compound, space group, system, functional, remark, result, expt.
B2 RuGa, -, -1.5% biaxial strain parallel to (001), PBEsol+DMFT, -, electronic heat capacity coefficient γ 5.218 mJ/(mol K²), -
Y4Sn2C, "I4/mmm, tetragonal", -, r2SCAN, -, energy above hull 0.0 meV/atom; cohesive energy 5.21 eV/atom; states at Fermi level 0.07 per eV per atom; unenhanced Sommerfeld coefficient 1.05 mJ/(mol K²); density 5.49 g/cm³; formation energy with spin-orbit coupling -0.837 eV/atom, -
CoNi2Cu, "R3m, rhombohedral", -, r2SCAN, -, energy above hull 45 meV/atom; cohesive energy 4.45 eV/atom; states at Fermi level 0.84 per eV per atom; unenhanced Sommerfeld coefficient 7.96 mJ/(mol K²); density 9.23 g/cm³, -
Mn2Fe3Ga3, "Pmmm, orthorhombic", -, r2SCAN, -, energy above hull 47 meV/atom; cohesive energy 3.76 eV/atom; states at Fermi level 0.51 per eV per atom; unenhanced Sommerfeld coefficient 9.68 mJ/(mol K²); density 7.80 g/cm³, -
Cu2O3, Fdd2, -, r2SCAN, -, vibrational entropy (50 K) 4.0 J/(mol K); vibrational entropy (100 K) 18.5 J/(mol K); vibrational entropy (200 K) 53.0 J/(mol K); vibrational entropy (298 K) 85.0 J/(mol K); vibrational entropy (600 K) 158.5 J/(mol K); vibrational entropy (1000 K) 218.5 J/(mol K), -
Sc2ZnSi, "P2_1/m, monoclinic", -, r2SCAN, -, energy above hull 65 meV/atom; cohesive energy 4.15 eV/atom; states at Fermi level 0.73 per eV per atom; unenhanced Sommerfeld coefficient 6.88 mJ/(mol K²); density 4.01 g/cm³, -
Sc12RhIn3, "P4/mmm, tetragonal", -, r2SCAN, -, energy above hull 80 meV/atom; cohesive energy 4.16 eV/atom; states at Fermi level 0.75 per eV per atom; unenhanced Sommerfeld coefficient 28.3 mJ/(mol K²); density 4.58 g/cm³, -
tin(II) sulfide (SnS), "P2_12_12_1, orthorhombic", -, r²SCAN+rVV10, -, vibrational entropy (50 K) 13.2 J/(mol K); vibrational entropy (100 K) 31.4 J/(mol K); vibrational entropy (200 K) 58.8 J/(mol K); vibrational entropy (298 K) 77.0 J/(mol K); vibrational entropy (600 K) 110.8 J/(mol K); vibrational entropy (1000 K) 136.2 J/(mol K), "SnS (Pnma): standard entropy = 77 J/(mol K) (298 K, marked uncertain)"
NbVMn2, "Pmma, orthorhombic", -, r2SCAN, -, energy above hull 82 meV/atom; cohesive energy 4.43 eV/atom; states at Fermi level 0.69 per eV per atom; unenhanced Sommerfeld coefficient 6.48 mJ/(mol K²); density 7.35 g/cm³, -
Pt2Te4Cl, "R-3m, rhombohedral", -, r²SCAN+rVV10, -, energy above hull 0.0 meV/atom; cohesive energy 3.88 eV/atom; states at Fermi level 0.25 per eV per atom; unenhanced Sommerfeld coefficient 4.06 mJ/(mol K²); density 8.92 g/cm³; formation energy with spin-orbit coupling -0.498 eV/atom, -
CoPt2, "I4/mmm, tetragonal", -, r2SCAN, -, energy above hull 0.0 meV/atom; cohesive energy 5.52 eV/atom; states at Fermi level 0.63 per eV per atom; unenhanced Sommerfeld coefficient 4.44 mJ/(mol K²); density 17.73 g/cm³; formation energy with spin-orbit coupling -0.135 eV/atom, -
FePd3Pt4, "C2/m, monoclinic", -, r2SCAN, -, energy above hull 27 meV/atom; cohesive energy 5.11 eV/atom; states at Fermi level 0.85 per eV per atom; unenhanced Sommerfeld coefficient 15.92 mJ/(mol K²); density 16.13 g/cm³; formation energy with spin-orbit coupling -0.144 eV/atom, -
cobalt (Co), "P6/mmm, hexagonal", -, r2SCAN, -, energy above hull 102 meV/atom; cohesive energy 4.63 eV/atom; states at Fermi level 0.74 per eV per atom; unenhanced Sommerfeld coefficient 1.74 mJ/(mol K²); density 9.06 g/cm³, "Co (P63/mmc): cohesive energy = 101.6 kcal/mol (enthalpy of atomization), Sommerfeld coefficient = 4.73 mJ/(mol K²) (low-temperature specific heat); Co (α): density = 8.9 g/cm³ (293 K)"
Ca2HfSnN4, P2/m, -, r2SCAN, -, vibrational entropy (50 K) 8.8 J/(mol K); vibrational entropy (100 K) 37.6 J/(mol K); vibrational entropy (200 K) 104.0 J/(mol K); vibrational entropy (298 K) 161.6 J/(mol K); vibrational entropy (600 K) 284.8 J/(mol K); vibrational entropy (1000 K) 383.2 J/(mol K), -
Cu2Co2PtNi, "P4/mmm, tetragonal", -0.5% biaxial strain parallel to (001), PBEsol+DMFT, -, electronic heat capacity coefficient γ 124.68 mJ/(mol K²), -
Heusler TaNi2Al, -, -, PBEsol+DMFT, -, electronic heat capacity coefficient γ 5.524 mJ/(mol K²), Sommerfeld coefficient = 10.008 mJ/(mol K²) (Heusler)
Ti2PbC MAX phase, -, -, "r²SCAN+rVV10, harmonic", -, ratio of the lowest phonon gap's upper edge to its lower (1 if there is no gap) by r2SCAN 1.55; zero-point energy by r2SCAN 54.0 meV per atom; vibrational entropy at 298 K by r2SCAN 98.4 J/(mol K), -
La2ZnSi2, "P4/mbm, tetragonal", -, r2SCAN, -, energy above hull 131 meV/atom; cohesive energy 4.36 eV/atom; states at Fermi level 0.47 per eV per atom; unenhanced Sommerfeld coefficient 5.50 mJ/(mol K²); density 5.48 g/cm³, -
Nb4C2BiAs, "P-6m2, hexagonal", -, r2SCAN, -, energy above hull 84 meV/atom; cohesive energy 6.29 eV/atom; states at Fermi level 0.42 per eV per atom; unenhanced Sommerfeld coefficient 7.92 mJ/(mol K²); density 9.07 g/cm³; formation energy with spin-orbit coupling -0.517 eV/atom, -
Y2Pd4Ga3Sn, "P-4m2, tetragonal", -, r2SCAN, -, energy above hull 47 meV/atom; cohesive energy 4.45 eV/atom; states at Fermi level 0.52 per eV per atom; unenhanced Sommerfeld coefficient 12.3 mJ/(mol K²); density 8.15 g/cm³; formation energy with spin-orbit coupling -0.809 eV/atom, -
amorphous Ta58Nb28Hf14 oxide, -, -, r²SCAN+rVV10, a learned potential made the glass, vibrational entropy at 300 K 2.44 k_B per atom; zero-point energy 71.2 meV/atom, -
Rh2Co, -, "film with its surfaces parallel to the (0001) planes, thickness ≈ 13 Å, indexed as {111} in the underlying cubic cell, Ir substituted for the outermost Rh", PBEsol+DMFT, -, electronic heat capacity coefficient γ 23.319 mJ/(mol K²), -
Ge2B2O5, "P1, triclinic", -, r2SCAN, -, isochoric heat capacity (50 K) 23.4 J/(mol K); isochoric heat capacity (100 K) 57.6 J/(mol K); isochoric heat capacity (200 K) 106.2 J/(mol K); isochoric heat capacity (298 K) 139.5 J/(mol K); isochoric heat capacity (600 K) 190.8 J/(mol K); isochoric heat capacity (1000 K) 210.6 J/(mol K), -
Ta3Ni7, "P-1, triclinic", -, r2SCAN, -, energy above hull 21 meV/atom; cohesive energy 5.95 eV/atom; states at Fermi level 0.63 per eV per atom; unenhanced Sommerfeld coefficient 14.8 mJ/(mol K²); density 12.72 g/cm³; formation energy with spin-orbit coupling -0.314 eV/atom, -